DFT results

| compound | space group | method | result |
|---|---|---|---|
| Ba3CdFe4(SO4)8 | P1 | r2SCAN+U | unit cell volume (48 atoms) 649.4 Å³ |
| PbY2O2 | I4/mmm | r2SCAN+rVV10 | unit cell volume (Z = 2) 203.5 Å³; volume per atom 20.35 Å³ |
| Mg3W2N6 | I4/mmm | SevenNet-l3i5 (machine-learned potential) | unit cell volume (22 atoms) 270.5 Å³ |
| ScCrGe2 | Pbam | r2SCAN+rVV10 | unit cell volume 793.4 Å³; number of formula units Z 12 |